DFT results

Crystal & Space group & System & Functional & Result & experiment \\
\hline
rhombohedral Ge2 S3 & R-3 & ε = +2% along [0001], all other strain components zero & rVV10 & minimum optical phonon frequency ω$_{min}$ at the Γ point (imaginary modes negative) 70.68 cm⁻¹ & - \\
ZrCu2Ge2 & I4/mmm & - & GGA-PBEsol & minimum optical phonon frequency ω$_{min}$ at the Γ point (imaginary modes negative) 84.68 cm⁻¹ & - \\
InGaAs2 & Cm & +1.5% biaxial strain in the (001) plane & r²SCAN & minimum optical phonon frequency ω$_{min}$ at the Γ point (imaginary modes negative) 45.47 cm⁻¹ & - \\
orthorhombic As2 Ga5 P1 Sb2 & Imm2 & - & GGA-PBEsol & minimum optical phonon frequency ω$_{min}$ at the Γ point (imaginary modes negative) 46.16 cm⁻¹ & - \\
rhombohedral Ga3 In2 P4 Sb1 & R3m & (0001) in-plane biaxial strain of +1.6%, no out-of-plane cell relaxation & PET-MAD-S 1.6 (machine-learned potential) & minimum optical phonon frequency ω$_{min}$ at the Γ point (imaginary modes negative) 39.59 cm⁻¹ & - \\
tetragonal B1 C2 Zn2 & I4/mmm & - & GGA-PBEsol & minimum optical phonon frequency ω$_{min}$ at the Γ point (imaginary modes negative) 125.7 cm⁻¹ & - \\
tetragonal Au2 Ba1 Ga1 Ge1 & I-4m2 & biaxial ε$_∥$ = -1.5%, (110) plane & r²SCAN & minimum optical phonon frequency ω$_{min}$ at the Γ point (imaginary modes negative) 55.79 cm⁻¹ & - \\
orthorhombic Al1 Cu1 & Pnma & - & GGA-PBEsol & minimum optical phonon frequency ω$_{min}$ at the Γ point (imaginary modes negative) 52.22 cm⁻¹ & - \\
HfTiO4 & P-421m & -0.5% biaxial strain in the (001) plane & GGA-PBEsol & minimum optical phonon frequency ω$_{min}$ at the Γ point (imaginary modes negative) 79.84 cm⁻¹; orientationally averaged electronic relative permittivity ε$_r$,∞ 6.170; direction-averaged n(0) 2.484; linear birefringence (e-ray index minus o-ray index) 0.136 & HfTiO4 (orthorhombic, Pbcn): refractive index 2.2 (film, at 550 nm, annealed, XPS Hf:Ti 0.38:0.62) \\
tetragonal Ca2 In1 La1 N1 & P4/mmm & - & PET-MAD-S 1.6 (machine-learned potential) & minimum optical phonon frequency ω$_{min}$ at the Γ point (imaginary modes negative) 79.31 cm⁻¹ & - \\
cubic Fe2 In1 Nb1 & Fm-3m & biaxial ε$_∥$ = -1%, (110) plane & MACE-MPA-0 (machine-learned potential) & minimum optical phonon frequency ω$_{min}$ at the Γ point (imaginary modes negative) 167.9 cm⁻¹ & - \\
PtPdGe4 & P4/mmm & on the lattice of PtPdSn4 & GGA-PBEsol & minimum optical phonon frequency ω$_{min}$ at the Γ point (imaginary modes negative) 38.43 cm⁻¹ & - \\